At the r2SCAN level, ordered Hf$_{0.5}$Zr$_{0.5}$O$_2$ (#12) shows a unit cell volume (24 atoms) of 340.4 Å³.
According to RPBE, wurtzite AlAs (#186) has a unit cell volume of 96.46 Å³ and a number of formula units Z of 2.
At the r2SCAN level, GaIn$_2$Sc$_3$ (#123) shows a unit cell volume (6 atoms) of 126.0 Å³.
According to r2SCAN, PdPrZn (#189) has a unit cell volume (9 atoms) of 191.1 Å³.
At the r2SCAN level, CsCl-type YZn shows a unit cell volume (Z = 1) of 45.32 Å³.
At the AM05 level, AlN (Fm-3m) shows a unit cell volume of 66.52 Å³ and a number of formula units Z of 4.
According to TM, HgMg$_3$O$_4$ (#12) has a unit cell volume of 171.3 Å³, a number of formula units Z of 2 and a volume per atom of 10.71 Å³.
At the PBEsol level, CNNb$_2$ (#44) shows a unit cell volume (16 atoms) of 170.7 Å³ and a volume per atom of 10.67 Å³.